DFT results

compound	symmetry	case	theory	result
orthorhombic PbB5O7F3	Cmc2_1	-	hybrid DFT (HSE06)	calculated band-gap energy 7.18 eV
tetragonal MgRhZn	I4mm	-	DFT (PBEsol)	lowest Γ-point phonon frequency excluding acoustic modes (imaginary reported as negative) 171.7 cm^-1; phonon resistivity ρph perpendicular to c at room temperature 12.22 uOhm cm; e-ph resistivity at room temperature (I ∥ c) 7.723 uOhm cm; electron-phonon coupling parameter 0.227; electron mean free path at room temperature 14.25 nm
orthorhombic CsRb2KH4	Cmmm	-	OFR2	formation enthalpy -0.23 eV/atom
hexagonal Nb3V2N5	P-6m2	neutral vacancy on the Nb sublattice (v(Nb)) (site 1 of 2), 40-atom simulation cell	DFT (r2SCAN)	density of electronic states g(E) within roughly 0.4 eV on either side of the Fermi level 0.241 states/eV per atom